## W-Co-Ag compound WCo2Ag (space group P4/mmm)
MACE-MPA-0 (machine-learned potential) results
cell volume: 53.52 Å³
number of atoms in the cell: 4

## lithium vanadium oxide LiV2O5 (space group Cm)
r²SCAN+U results
unit cell volume (Z = 4): 357.1 Å³
volume per atom: 11.16 Å³

## platinum silicide Pt3Si (space group Pm-3m)
SCAN results
cell volume (4 atoms): 56.42 Å³

## sodium silver gallium oxide NaAgGa2O4 (space group P-3m1)
HSE06 results
unit cell volume (8 atoms): 89.04 Å³